First-principles data

DFT-r2SCAN predicts that tetragonal Fe1 Ni1 Pd1 (I4mm, #107) has a density of states within about 0.2 eV of the Fermi energy of 0.689 states/eV per atom, a mean Fermi speed of 4.396 10⁵ m/s, a spin polarization near E_F of -57.40 %, a G_Hill of 66.70 GPa, a Young's modulus (Voigt–Reuss–Hill average) of 178.9 GPa and a stiffness matrix element C11 of 285.4 GPa.
DFT-PBEsol predicts that trigonal Ge2 La1 Ni2 Zr1 (P3̄m1, #164) has a density of states within about 0.2 eV of the Fermi energy of 0.593 states/eV per atom, a G_Hill of 61.56 GPa, a Young's modulus (Voigt–Reuss–Hill average) of 157.5 GPa, a stiffness matrix element C11 of 228.0 GPa, a stiffness matrix element C12 of 81.12 GPa and a stiffness matrix element C13 of 77.23 GPa.
SOGGA predicts that tetragonal Al2 Cu1 La1 Zn1 (I4̄m2, #119) (at the lattice parameters of LaAuZnAl₂) has a density of states within about 0.2 eV of the Fermi energy of 0.449 states/eV per atom.
DFT-HSE06 predicts that tetragonal Ag1 Ti2 (I4/mmm, #139) (+0.75% [100] uniaxial strain) has a density of states within about 0.2 eV of the Fermi energy of 0.361 states/eV per atom and a mean Fermi speed of 5.371 10⁵ m/s.
mBEEF predicts that tetragonal Al1 Co2 Ni1 (100) (I4̄m2, #119) (3.6 Å slab) has a density of states within about 0.2 eV of the Fermi energy of 0.819 states/eV per atom, a spin polarization near E_F of -38.05 % and a largest single-site spin moment (m_max) of 1.823 μ_B.
HSEsol predicts that trigonal Co1 Ni3 Pd2 (P3m1, #156) has a density of states within about 0.2 eV of the Fermi energy of 0.417 states/eV per atom, a spin polarization near E_F of -40.28 % and a largest single-site spin moment (m_max) of 2.008 μ_B.
optB88-vdW predicts that rhombohedral Ca2 Pt1 Rh3 (R3̄m, #166) (under 5 GPa pressure) has a density of states within about 0.2 eV of the Fermi energy of 0.777 states/eV per atom.
DFT-PBEsol gives tetragonal iridium oxide (100) (P4₂/mnm, #136) (4.5 Å slab) a density of states within about 0.2 eV of the Fermi energy of 0.914 states/eV per atom.
r²SCAN+SOC predicts that MgYZnGe2 (P3m1) has a density of states within about 0.2 eV of the Fermi energy of 0.403 states/eV per atom.
DFT-PBEsol gives Sr2Pt4Ga3Al (P-4m2) (+2% uniaxial strain along [001]) a density of states within about 0.2 eV of the Fermi energy of 0.452 states/eV per atom, an elastic strain energy of 1.924 meV atom⁻¹ and a uniaxial normal stress (compression negative) of 1.650 GPa.
DFT-HSE06 gives tetragonal Ag1 Pt1 Ti1 (I4mm, #107) a density of states within about 0.2 eV of the Fermi energy of 0.306 states/eV per atom and a mean Fermi speed of 5.408 10⁵ m/s.
revTPSS predicts that anti-CdI2-type dititanium oxide (P3̄m1, #164) has a density of states within about 0.2 eV of the Fermi energy of 0.349 states/eV per atom and a mean Fermi speed of 3.988 10⁵ m/s.
DFT-PBEsol gives C15 NbCr₂ (Fd3̄m, #227) (-1% [110] uniaxial strain) a density of states within about 0.2 eV of the Fermi energy of 1.165 states/eV per atom, an elastic strain energy of 0.839 meV atom⁻¹ and a uniaxial normal stress (compression negative) of -1.892 GPa.
r²SCAN+rVV10 gives orthorhombic Co4 Hf1 Si4 Zr1 (Cmmm, #65) a density of states within about 0.2 eV of the Fermi energy of 0.435 states/eV per atom.
TM predicts that orthorhombic Au1 Ta1 (Cmcm, #63) has a density of states within about 0.2 eV of the Fermi energy of 0.704 states/eV per atom and a mean Fermi speed of 4.458 10⁵ m/s.
DFT-PBEsol gives orthorhombic Ag2 Bi3 In1 (Amm2, #38) (under biaxial strain of +1.5% in the (001) plane) a density of states within about 0.2 eV of the Fermi energy of 0.425 states/eV per atom, an elastic strain energy of 2.236 meV atom⁻¹ and a mean in-plane stress σ_∥ (positive = tensile) of 0.927 GPa.
DFT-HSE06 gives rhombohedral C3 Mo1 N1 Ti3 (R3m, #160) a density of states within about 0.2 eV of the Fermi energy of 0.292 states/eV per atom.
AM05 predicts that rhombohedral C1 N1 Ta1 Zr1 (R3̄m, #166) (at the lattice parameters of TaNbCN) has a density of states within about 0.2 eV of the Fermi energy of 0.269 states/eV per atom.
rSCAN predicts that rhombohedral Bi1 In4 P1 Sb2 (R3m, #160) has a density of states within about 0.2 eV of the Fermi energy of 0.059 states/eV per atom.
DFT-PBEsol predicts that CuPtNi2Al2 (Amm2) (-1.6% uniaxial strain along [001]) has a density of states within about 0.2 eV of the Fermi energy of 0.429 states/eV per atom, an elastic strain energy of 1.328 meV atom⁻¹ and a uniaxial normal stress (compression negative) of -2.216 GPa.
DFT-r2SCAN predicts that rhombohedral C3 N1 Ti2 Zr2 (112̄0) (R3̄m, #166) (4.7 Å slab) has a density of states within about 0.2 eV of the Fermi energy of 0.352 states/eV per atom.
GFN1-xTB (tight binding) gives tetragonal C1 Ge1 Si2 (P4̄m2, #115) (under 2.5 GPa pressure) a density of states within about 0.2 eV of the Fermi energy of 0.161 states/eV per atom and a mean Fermi speed of 3.005 10⁵ m/s.
DFT (LDA) predicts that trigonal C2 Ga2 V3 W1 (P3m1, #156) has a density of states within about 0.2 eV of the Fermi energy of 0.581 states/eV per atom.
DFT-r2SCAN predicts that tetragonal Al2 Ir4 Mo1 W1 (P4/mmm, #123) (at the lattice parameters of MoWIr₄Ga₂) has a density of states within about 0.2 eV of the Fermi energy of 0.285 states/eV per atom.